formula & space group & method & remark & result \\
\hline
MoOI$_3$Cl & No. 8 & vdW-DF3-opt2 & - & unit cell volume 338.9 Å³; number of formula units Z 2; volume per atom 28.24 Å³ \\
MoTiTaS$_6$ & No. 156 & r²SCAN+rVV10 & - & cell volume V (9 atoms) 169.9 Å³ \\
TiFe$_2$MnO$_6$ & No. 148 & r²SCAN+U & - & unit cell volume (hexagonal axes) 631.8 Å³; number of formula units Z 6 \\
Ca2Pd21Si6 & Fm-3m & DFT-r2SCAN & - & unit-cell volume 1795 Å³; number of atoms in the cell 116; volume per atom 15.47 Å³ \\
AlLiRb$_2$F$_6$ & No. 225 & r²SCAN+rVV10 & - & unit cell volume (40 atoms) 514.8 Å³ \\
ZrCuSb2 & Pmmn & DFT-r2SCAN & - & unit-cell volume 170.8 Å³; number of formula units Z 2; volume per atom 21.35 Å³ \\
CrSrSiO$_5$ & No. 15 & PBE+U & - & cell volume V (Z = 4) 389.1 Å³; volume per atom 12.16 Å³ \\
Rh$_3$ScP & No. 107 & DFT-r2SCAN & - & unit cell volume 155.1 Å³; number of atoms in the cell 10; volume per atom 15.51 Å³ \\
SrNiSi2 & Cmcm & DFT-r2SCAN & - & unit cell volume (Z = 4) 292.5 Å³ \\
HfNiGe2Si2 & F222 & MACE-MPA-0 (machine-learned potential) & - & cell volume (24 atoms) 371.4 Å³ \\
molybdomenite (lead selenite) & - & DFT-PBE & - & conventional cell volume 169.1 Å³; number of atoms in the cell 10 \\
Y6C3Se2S & C2/m & HISS & - & cell volume (Z = 2) 471.4 Å³ \\
CrSr$_2$O$_3$ & No. 71 & DFT-PBEsol & doubtful & unit-cell volume 173.3 Å³; number of atoms in the cell 12 \\
AlGa$_2$N$_3$ & No. 164 & PET-OMat-S (machine-learned potential) & - & cell volume 55.86 Å³; number of formula units Z 1 \\
Zr$_3$AlSi$_2$Se$_2$S & No. 59 & DFT-r2SCAN & - & volume of the unit cell (Z = 2) 332.5 Å³; volume per atom 18.47 Å³ \\
KSn2Se4 & Cm & DFT-r2SCAN & - & conventional cell volume (Z = 4) 939.8 Å³; volume per atom 33.57 Å³ \\